With r²SCAN+rVV10, we obtain for C13H12BrF3O2 in #4 a mean Bader basin volume (C) of 9.3 Å³, a mean Bader basin volume (H) of 6.1 Å³, a mean Bader basin volume (O) of 16.8 Å³, a mean Bader basin volume (Br) of 34.3 Å³ and a mean Bader basin volume (F) of 15.7 Å³.
Calculations on ZrNiIn2 in #63 with r2SCAN meta-GGA yield a mean Bader basin volume (Zr) of 16.8 Å³, a mean Bader basin volume (Ni) of 16.3 Å³ and a mean Bader basin volume (In) of 21.0 Å³.
Calculations on TmAu3 in Pmmn with r2SCAN meta-GGA yield a mean Bader basin volume (Tm) of 13.7 Å³ and a mean Bader basin volume (Au) of 21.0 Å³.
Calculations on BaPd2InSb in #129 with r2SCAN meta-GGA yield a mean Bader basin volume (Ba) of 26.2 Å³, a mean Bader basin volume (Pd) of 23.5 Å³, a mean Bader basin volume (In) of 23.2 Å³ and a mean Bader basin volume (Sb) of 26.2 Å³.
With r2SCAN meta-GGA, we obtain for Ti2GeSi in #38 a mean Bader basin volume (Ti) of 10.9 Å³, a mean Bader basin volume (Ge) of 20.2 Å³ and a mean Bader basin volume (Si) of 19.4 Å³.
With r²SCAN+U, we obtain for Ni2MnV3(PO4)6 in P1 a mean Bader basin volume (Ni) of 10.3 Å³, a mean Bader basin volume (Mn) of 7.6 Å³, a mean Bader basin volume (V) of 7.1 Å³, a mean Bader basin volume (P) of 2.8 Å³ and a mean Bader basin volume (O) of 14.8 Å³.
Calculations on orthorhombic elemental sulfur with r²SCAN+rVV10 yield a mean Bader basin volume (S) of 25.1 Å³.
With r2SCAN meta-GGA, we obtain for Tl3Mn2CrSe6 in #12 a mean Bader basin volume (Tl) of 28.0 Å³, a mean Bader basin volume (Mn) of 11.8 Å³, a mean Bader basin volume (Cr) of 11.2 Å³ and a mean Bader basin volume (Se) of 27.7 Å³.